Computed values

ferric antimonate (FeSbO$_4$) (I4$_1$md, #109) / r2SCAN+U / cell volume (24 atoms): 266.2 Å³
zirconium rhodium carbide Zr$_2$Rh$_6$C (Fm$\bar{3}$m, #225) / r²SCAN / volume of the unit cell (Z = 4): 511.9 Å³ / volume per atom: 14.22 Å³
Ni2HfSrSb2 (R3m) / SevenNet-0 (machine-learned potential) / cell volume V (hexagonal axes): 414.4 Å³ / number of formula units Z: 3 / volume per atom: 23.02 Å³
Ag3Ir5S9 (P-31m) / HSE / cell volume (Z = 2): 642.9 Å³
trisodium arsenide (Na$_3$As) (Pm$\bar{3}$m, #221) / r²SCAN / volume of the conventional unit cell (Z = 1): 176.9 Å³
neodymium nickel boride Nd$_3$Ni$_{13}$B$_2$ (P6/mmm, #191) / LAK / conventional cell volume: 249.8 Å³ / number of atoms in the cell: 18
strontium magnesium niobium oxide SrMg$_2$Nb$_2$O$_8$ (R3m, #160) / r²SCAN / volume of the unit cell (hexagonal axes, 39 atoms): 541.3 Å³ / volume per atom: 13.88 Å³
fcc scandium / GGA-PBEsol / volume of the conventional unit cell: 94.07 Å³ / number of atoms in the cell: 4
stannite Cu2CdGeSe4 (I-42m) / r²SCAN / volume of the unit cell (Z = 2): 369.3 Å³ / volume per atom: 23.08 Å³
Pt2NiRu3 (R3m) / GGA-PBEsol / unit-cell volume (hexagonal axes): 288.7 Å³ / number of atoms in the cell: 18
strontium gold magnesium phosphide Sr$_3$Au$_2$Mg$_2$P$_4$ (P$\bar{3}$m1, #164) / GGA-PBEsol / unit-cell volume: 248.5 Å³ / number of formula units Z: 1
ZnTa2O6 (C2/m) / GGA-PBEsol / conventional cell volume (Z = 2): 219.5 Å³ / volume per atom: 12.19 Å³
Rb$_3$TeF (Pm$\bar{3}$m, #221) / r²SCAN / unit cell volume (Z = 1): 168.5 Å³
Ca2P2O7 (C2/m) / r²SCAN / unit cell volume (22 atoms): 287.6 Å³ / volume per atom: 13.07 Å³
3C-carborundum / GGA-PBEsol / unit cell volume (Z = 4): 82.70 Å³
TiTlLiF6 (P312) / HSE / unit cell volume (Z = 1): 147.7 Å³
potassium sodium telluride KNaTe (Pnma, #62) / MACE-MPA-0 (machine-learned potential) / volume of the conventional unit cell (12 atoms): 411.4 Å³
intermetallic Ru$_2$Co (P6$_3$/mmc, #194) / SevenNet-l3i5 (machine-learned potential) / conventional cell volume (Z = 2): 76.32 Å³
AgAlSe2 (R-3m) / MACE-MPA-0 (machine-learned potential) / conventional cell volume (hexagonal axes): 283.8 Å³ / number of atoms in the cell: 12
SnCd$_4$SSe$_4$ (R3m, #160) / rev-vdW-DF2 / conventional cell volume (hexagonal axes, Z = 3): 701.3 Å³ / volume per atom: 23.38 Å³
Zn$_4$SSe$_3$ (R3m, #160) / GGA-PBEsol / unit-cell volume (hexagonal axes): 518.4 Å³ / number of formula units Z: 3
cupric molybdate (CuMoO$_4$) (P2$_1$/c, #14) / r2SCAN+U / cell volume: 626.4 Å³ / number of atoms in the cell: 48
cristobalite-type boron orthophosphate / HSE / unit cell volume (Z = 2): 128.5 Å³
WSb2 (I4/mcm) / PET-OMAD-S (machine-learned potential) / conventional cell volume (Z = 4): 246.3 Å³